First-principles data

r2SCAN run on Zr12Zn3Al [P4/mmm] finished: main component V_zz of the EFG tensor at Al = -0.12 ×10²¹ V/m², asymmetry parameter of the electric field gradient at Al = 0.00, Al quadrupolar coupling magnitude = 0.426 MHz, highest nuclear quadrupole resonance frequency of aluminum = 0.128 MHz
rVV10 run on PtTeSe4 [#12], As substituting for Se (2-fold site), 1-in-24 replacement finished: ΔE_sub = 0.10 eV
PBEsol run on MnFeCo2Ni [#42], under biaxial strain of +2.4% in the (001) plane finished: cell volume per atom = 10.9 A^3/atom
r2SCAN run on Sn2GeF6 [#2] (remark: without LO-TO splitting) finished: highest phonon wavenumber at q = 0 (without LO–TO splitting) = 509 cm⁻¹
r2SCAN run on V3S4 [#12] finished: elastic stiffness C44 = 73.1 GPa, elastic stiffness C55 = 72.2 GPa, elastic stiffness C66 = 62.7 GPa, elastic stiffness C15 = -5.6 GPa, elastic stiffness C25 = 12.9 GPa, elastic stiffness C35 = 22.1 GPa
r2SCAN run on Mg2MnN2 [#12], 600 K finished: a-axis lattice thermal conductivity = 6.2 W/m·K, phonon thermal conductivity along b = 6.7 W/m·K, lattice thermal conductivity along the c axis = 4.9 W/m·K
r2SCAN run on NiCu5Be2 [#123] finished: formation enthalpy = -0.14 eV atom⁻¹
r2SCAN+rVV10 with HSE06 band edges run on hexagonal Pt2Ge(10-10)/rhombohedral SrZrN2(10-14) (remark: this method failed a lab check: a barrier's change between two metals on one substrate) finished: electron barrier height = 0.12 eV, hole barrier height = 1.03 eV
r2SCAN run on Mg6Ge2Si [#71], 600 K finished: median MFP of heat-carrying phonons = 13 nm, κ-weighted median phonon speed = 3.3 km s⁻¹, κ-weighted median phonon relaxation time = 3.8 ps
HSE06 run on CsVBr6 [#216] finished: theoretical E_gap = 1.48 eV
r2SCAN+rVV10 run on Ag(BF4)2 [#12] (remark: elastically unstable) finished: elastic stiffness C11 = 67.0 GPa, elastic stiffness C12 = 28.6 GPa, elastic stiffness C13 = 17.7 GPa, elastic stiffness C22 = 102 GPa, elastic stiffness C23 = 26.7 GPa, elastic stiffness C33 = 28.6 GPa
r2SCAN and PBEsol+U run on MgInCrS4 [Imma] finished: ω_LO,max = 398 cm⁻¹